formula  symmetry  method  result
PuTiF6  P-1  r2SCAN+U  ⟨q_Bader⟩(Pu) 2.38 e; ⟨q_Bader⟩(Ti) 2.23 e; ⟨q_Bader⟩(F) -0.77 e
O12 Ra3 Sr1 W2 Zn2  R3m, no. 160  r2SCAN meta-GGA  ⟨q_Bader⟩(Ra) 1.64 e; ⟨q_Bader⟩(Sr) 1.67 e; ⟨q_Bader⟩(Zn) 1.39 e; ⟨q_Bader⟩(W) 3.07 e; ⟨q_Bader⟩(O) -1.29 e
Nb₁₄S₅ (niobium sulfide)  Pnma, no. 62  r2SCAN meta-GGA  ⟨q_Bader⟩(Nb) 0.52 e; ⟨q_Bader⟩(S) -1.46 e
Li4 Sb1 Se8 Y3  R3̄m, no. 166  r2SCAN meta-GGA  ⟨q_Bader⟩(Li) 0.91 e; ⟨q_Bader⟩(Y) 1.96 e; ⟨q_Bader⟩(Sb) 1.10 e; ⟨q_Bader⟩(Se) -1.33 e
C₂₀H₂₀MnN₂O₈  P1̄, no. 2  r2SCAN+rVV10  ⟨q_Bader⟩(N) -1.35 e; ⟨q_Bader⟩(H) 0.19 e; ⟨q_Bader⟩(Mn) 1.57 e; ⟨q_Bader⟩(C) 0.37 e; ⟨q_Bader⟩(O) -1.25 e
RbNdO₂ (rubidium neodymium oxide)  R3̄m, no. 166  r2SCAN meta-GGA  ⟨q_Bader⟩(Rb) 0.80 e; ⟨q_Bader⟩(Nd) 2.11 e; ⟨q_Bader⟩(O) -1.46 e
Ca₂NbN₃ (calcium niobium nitride)  Cmce, no. 64  r2SCAN meta-GGA  ⟨q_Bader⟩(Ca) 1.50 e; ⟨q_Bader⟩(Nb) 2.20 e; ⟨q_Bader⟩(N) -1.73 e
Ac₂ZnMnO₆ (actinium zinc manganese oxide)  C2/m, no. 12  r2SCAN+U  ⟨q_Bader⟩(Zn) 1.39 e; ⟨q_Bader⟩(Mn) 1.97 e; ⟨q_Bader⟩(Ac) 2.29 e; ⟨q_Bader⟩(O) -1.32 e
Fe-Ni compound FeNi₅  C2/m, no. 12  r2SCAN meta-GGA  ⟨q_Bader⟩(Fe) 0.43 e; ⟨q_Bader⟩(Ni) -0.09 e
Pt-Zn compound PtZn₂  Immm, no. 71  r2SCAN meta-GGA  ⟨q_Bader⟩(Pt) -0.92 e; ⟨q_Bader⟩(Zn) 0.46 e
CsCdInI4  P21/m  r2SCAN+rVV10  ⟨q_Bader⟩(Cs) 0.84 e; ⟨q_Bader⟩(Cd) 0.79 e; ⟨q_Bader⟩(In) 0.65 e; ⟨q_Bader⟩(I) -0.57 e
O1 Se1 Sr1 Zn1  P6₃mc, no. 186  r2SCAN meta-GGA  ⟨q_Bader⟩(Sr) 1.57 e; ⟨q_Bader⟩(Zn) 0.93 e; ⟨q_Bader⟩(O) -1.42 e; ⟨q_Bader⟩(Se) -1.08 e
Fe-Ni-Rh compound FeNi₁₄Rh  Amm2, no. 38  r2SCAN meta-GGA  ⟨q_Bader⟩(Fe) 0.56 e; ⟨q_Bader⟩(Ni) -0.01 e; ⟨q_Bader⟩(Rh) -0.44 e
BaCo₂B₂ (barium cobalt boride)  I4/mmm, no. 139  r2SCAN meta-GGA  ⟨q_Bader⟩(Ba) 1.22 e; ⟨q_Bader⟩(Co) -0.08 e; ⟨q_Bader⟩(B) -0.53 e
NbV2Rh3  P4/mmm  r2SCAN meta-GGA  ⟨q_Bader⟩(Nb) 0.96 e; ⟨q_Bader⟩(V) 1.12 e; ⟨q_Bader⟩(Rh) -1.07 e
K2NiF4-type Rb₂ZnF₄  I4/mmm, no. 139  r2SCAN meta-GGA  ⟨q_Bader⟩(Rb) 0.90 e; ⟨q_Bader⟩(Zn) 1.50 e; ⟨q_Bader⟩(F) -0.82 e
O12 P4 Sn1 Zn1  C2/c, no. 15  r2SCAN meta-GGA  ⟨q_Bader⟩(Zn) 1.53 e; ⟨q_Bader⟩(Sn) 1.62 e; ⟨q_Bader⟩(P) 3.88 e; ⟨q_Bader⟩(O) -1.55 e
BaNi₂Ge₂ (barium nickel germanide)  Pnma, no. 62  r2SCAN meta-GGA  ⟨q_Bader⟩(Ba) 1.29 e; ⟨q_Bader⟩(Ni) -0.30 e; ⟨q_Bader⟩(Ge) -0.34 e
Ta₂Cu₃Ge (tantalum copper germanide)  P6₃/mmc, no. 194  r2SCAN meta-GGA  ⟨q_Bader⟩(Ta) 0.82 e; ⟨q_Bader⟩(Cu) -0.37 e; ⟨q_Bader⟩(Ge) -0.53 e
Na₃Ca₃AlP₄ (sodium calcium aluminum phosphide)  P6₃mc, no. 186  r2SCAN meta-GGA  ⟨q_Bader⟩(Na) 0.81 e; ⟨q_Bader⟩(Ca) 1.42 e; ⟨q_Bader⟩(Al) 2.12 e; ⟨q_Bader⟩(P) -2.21 e
Se5 Sn5 Te1  C2/m, no. 12  r2SCAN+rVV10  ⟨q_Bader⟩(Sn) 0.94 e; ⟨q_Bader⟩(Te) -0.57 e; ⟨q_Bader⟩(Se) -0.83 e
Sr-Mg-Ag compound Sr₃Mg₂Ag₇  R3̄m, no. 166  r2SCAN meta-GGA  ⟨q_Bader⟩(Sr) 1.31 e; ⟨q_Bader⟩(Mg) 1.37 e; ⟨q_Bader⟩(Ag) -0.95 e
Mg2Cu2AgZn5  P4/mbm  r2SCAN meta-GGA  ⟨q_Bader⟩(Mg) 1.58 e; ⟨q_Bader⟩(Cu) -0.85 e; ⟨q_Bader⟩(Ag) -0.41 e; ⟨q_Bader⟩(Zn) -0.21 e
CaPd₃Ti₄O₁₂ (calcium palladium titanium oxide)  Im3̄, no. 204  r2SCAN meta-GGA  ⟨q_Bader⟩(Ca) 1.61 e; ⟨q_Bader⟩(Pd) 0.97 e; ⟨q_Bader⟩(Ti) 2.36 e; ⟨q_Bader⟩(O) -1.16 e
C₁₇H₁₄ClFN₂O  P1̄, no. 2  r2SCAN+rVV10  ⟨q_Bader⟩(C) 0.16 e; ⟨q_Bader⟩(H) 0.07 e; ⟨q_Bader⟩(O) -1.24 e; ⟨q_Bader⟩(N) -0.81 e; ⟨q_Bader⟩(Cl) -0.27 e; ⟨q_Bader⟩(F) -0.69 e
TiNiRhPt  Pmmm  r2SCAN meta-GGA  ⟨q_Bader⟩(Ti) 1.59 e; ⟨q_Bader⟩(Ni) -0.02 e; ⟨q_Bader⟩(Rh) -0.56 e; ⟨q_Bader⟩(Pt) -1.01 e
Cu-Ga compound Cu₅Ga₆  Immm, no. 71  r2SCAN meta-GGA  ⟨q_Bader⟩(Cu) -0.17 e; ⟨q_Bader⟩(Ga) 0.14 e
Er-Mn compound ErMn₁₂  I4̄m2, no. 119  r2SCAN meta-GGA  ⟨q_Bader⟩(Er) 1.56 e; ⟨q_Bader⟩(Mn) -0.13 e
Zr-Ti-Rh compound ZrTiRh  Imma, no. 74  r2SCAN meta-GGA  ⟨q_Bader⟩(Zr) 1.25 e; ⟨q_Bader⟩(Ti) 0.75 e; ⟨q_Bader⟩(Rh) -2.00 e
Li₄OsH₆ (lithium osmium hydride)  R3̄c, no. 167  r2SCAN meta-GGA  ⟨q_Bader⟩(Li) 0.88 e; ⟨q_Bader⟩(Os) -0.25 e; ⟨q_Bader⟩(H) -0.55 e
Ca1 Na1 O12 S3 Y1  R3c, no. 161  r2SCAN meta-GGA  ⟨q_Bader⟩(Na) 0.92 e; ⟨q_Bader⟩(Ca) 1.69 e; ⟨q_Bader⟩(Y) 2.39 e; ⟨q_Bader⟩(S) 4.13 e; ⟨q_Bader⟩(O) -1.45 e
V-Co-Pt compound V₂Co₂Pt  P4/mbm, no. 127  r2SCAN meta-GGA  ⟨q_Bader⟩(V) 1.15 e; ⟨q_Bader⟩(Co) -0.66 e; ⟨q_Bader⟩(Pt) -0.99 e